r2SCAN with HSE06 band edges run on hexagonal CaZnOS (P63mc, #186), point defect Eu_Ca finished: zero phonon line (electron capture at charge +1) = 2.11 eV, relaxation energy (electron capture at charge +1) = 0.60 eV, mean phonon energy (electron capture at charge +1) = 54 meV, lower bound on the Huang Rhys factor (electron capture at charge +1) = 11.0, classical barrier to nonradiative capture (electron capture at charge +1) = 0.95 eV, emission peak if radiative (electron capture at charge +1) = 1.51 eV